Computed values

L12 TmPt3 was studied in r2SCAN, where its theoretical density equals 18.74 g/cm3 and its N(E_F) equals 0.72 per eV per atom.
Within r2SCAN, AgBiOS (P4/nmm) is found to have a theoretical density of 8.48 g/cm3 and a crystal binding energy relative to isolated atoms of 3.45 eV per atom.
Within r²SCAN+D4, Sb2SiO5 (Cmc21) is found to have a theoretical density of 5.42 g/cm3 and an energy above the convex hull of competing phases of 48 meV/atom.
LaMnSb (P4/nmm) was studied in r2SCAN, where its theoretical density equals 6.73 g/cm3, its energy above the convex hull of competing phases equals 277 meV/atom, its crystal binding energy relative to isolated atoms equals 3.98 eV per atom and its N(E_F) equals 0.62 per eV per atom.